{"compound": "melt-quenched amorphous C0.43H0.32B0.25 (mass density 2.374 g cm⁻³)", "method": "r²SCAN+rVV10", "remark": "a learned potential made the glass; the glass is under strong stress", "minimum thermal conductivity at 300 K (Cahill-Pohl model) [W/m-K]": 2.0, "Cahill minimum lattice thermal conductivity κ_min at high temperature [W/m-K]": 4.7, "longitudinal elastic wave speed [km/s]": 12.8, "shear sound velocity [km/s]": 7.18}
{"compound": "amorphous Ge24Se76", "method": "r²SCAN+rVV10", "remark": "a learned potential made the glass; its conductivities tend to be high", "minimum thermal conductivity at 300 K (Cahill-Pohl model) [W/m-K]": 0.24, "Cahill minimum lattice thermal conductivity κ_min at high temperature [W/m-K]": 0.24, "longitudinal elastic wave speed [km/s]": 2.07, "shear sound velocity [km/s]": 1.14}
{"compound": "melt-quenched amorphous Si0.87Mg0.13O1.87", "method": "r²SCAN+rVV10", "remark": "a learned potential made the glass; the cells have voids", "minimum thermal conductivity at 300 K (Cahill-Pohl model) [W/m-K]": 1.0, "Cahill minimum lattice thermal conductivity κ_min at high temperature [W/m-K]": 1.2, "longitudinal elastic wave speed [km/s]": 5.70, "shear sound velocity [km/s]": 3.40}
{"compound": "melt-quenched amorphous Ga28Sb12Se60", "method": "r²SCAN+rVV10", "remark": "a learned potential made the glass; its conductivities tend to be high", "minimum thermal conductivity at 300 K (Cahill-Pohl model) [W/m-K]": 0.35, "Cahill minimum lattice thermal conductivity κ_min at high temperature [W/m-K]": 0.36, "longitudinal elastic wave speed [km/s]": 2.77, "shear sound velocity [km/s]": 1.55}